Calculated properties

orthorhombic CaCl2 [Pnnm]; r²SCAN; volume of the unit cell: 168.4 Å³; number of formula units Z: 2; volume per atom: 28.07 Å³